First-principles data

With r2SCAN + SOC, we obtain for Nb2VSe2S4 (P3m1) an orbital moments (spins along c, V) of -0.009 μB. Calculations on Hf6CoGe2 (P-62m) with r²SCAN yield a field gradient Vzz (Co) of 9.77 ×10²¹ V/m², a field gradient's asymmetry (Co) of 0.00, a quadrupole coupling size (Co) of 99.2 MHz, a highest NQR line (Co) of 21.3 MHz, a field gradient Vzz (Ge) of 5.65 ×10²¹ V/m² and a field gradient's asymmetry (Ge) of 0.00. With LDA, we obtain for orthorhombic CaAu5Si2 (Immm, no. 71) (uniaxial strain ∥ [010]: +0.5%) a theoretical band gap of 0.00 eV. Calculations on cubic MgCd3Te4 (P-43m, no. 215) (at T = 300 K) with r2SCAN+rVV10 yield a lattice thermal conductivity of 4.2 W/(m K), an isotopically pure lattice thermal conductivity of 4.2 W/(m K), a lattice thermal conductivity in 100 nm grains of 2.0 W/(m K), a lattice thermal diffusivity of 3.6 mm²/s, an isochoric heat capacity of 1.17 MJ/(m³ K) and a heat capacity weighted anharmonic linewidth percent of frequency of 1.8. With r2SCAN+rVV10, we obtain for Tm (10-10) (P6_3/mmc)/Cu2CdSiSe4 (110) (Pmn2_1) (remark: this method failed a lab check: work of separation) a work of separation of 2.26 J/m². Calculations on trigonal Cd2SeTe (P3m1, no. 156) (under biaxial strain of +1% in the (11-20) plane) with PET-OMAD-S (machine-learned potential) yield an energy relative to the unstrained cell of 1.216 meV/atom and a mean in-plane stress, positive in tension of 0.639 GPa. Calculations on triclinic NaCrHf2F11 (P-1, no. 2) with r2SCAN+U yield a field gradient Vzz (Na) of 1.40 ×10²¹ V/m², a field gradient's asymmetry (Na) of 0.59, a quadrupole coupling size (Na) of 3.51 MHz, a highest NQR line (Na) of 1.86 MHz, a field gradient Vzz (Cr) of -7.16 ×10²¹ V/m² and a field gradient's asymmetry (Cr) of 0.20. With r²SCAN, we obtain for orthorhombic Li3MnN2 (Cmcm, no. 63) a volume of 10.6 Å³/atom. Calculations on mobile electrons in monoclinic SnO(SO4) (C2/c, no. 15) with r2SCAN + SOC yield a Seebeck coefficient at 300 K (doping 1e+18 per cm³) of -432 μV/K, a Seebeck coefficient at 300 K (doping 1e+19 per cm³) of -239 μV/K, a Seebeck coefficient at 300 K (doping 1e+20 per cm³) of -84 μV/K and a Seebeck coefficient at 300 K (doping 1e+21 per cm³) of -22 μV/K. Calculations on tetragonal InSb4F13 (I-4, no. 82) with r²SCAN yield a refractive indices for light polarised (across c) of 1.681 and a refractive indices for light polarised (along c) of 1.713. Calculations on tetragonal Ti2PdPtCu2Ga2 (P-4m2, no. 115) with r²SCAN yield an interband ε2 (3 eV) of 19 and an interband ε2 (5 eV) of 11. With r²SCAN, we obtain for amorphous SiO2/largely crystalline HfO2 with a mixed oxide layer of 50% Ge and 50% Lu (remark: a learned potential made the glass) a threshold shift of -0.124 V, an added thickness of 2.583 Å and an energy per cation from its crystalline oxide of 0.228 eV.